Calculated properties

crystal	space group	system	method	remark	result
Mg6Rh2Ag	P-3m1	-	DFT-r2SCAN	-	volume 17 Å³/atom
tetragonal Au2CuZn	I4/mmm, #139	-	DFT-r2SCAN	-	electrons per atom (filled shells, Cu 3d) 9.8; band centre from the Fermi level (filled shells, Cu 3d) -2.63 eV; electrons per atom (filled shells, Au 5d) 9.8; band centre from the Fermi level (filled shells, Au 5d) -4.97 eV; electrons per atom (filled shells, Zn 3d) 10; band centre from the Fermi level (filled shells, Zn 3d) -7.80 eV
tetragonal BeN4Si2Zn	I-4, #82	Li_{Zn} defect	DFT-HSE06	further charges may be stable	transition level above valence band (0/-1) 0.77 eV; transition level below conduction band (0/-1) 4.02 eV
orthorhombic CoCsS2	Immm, #71	-	DFT-r2SCAN	-	density of states within about 0.4 eV of the Fermi level 0.387 states/eV per atom; spin polarisation near the Fermi level 46.46 %; largest spin moment on one atom 2.521 μB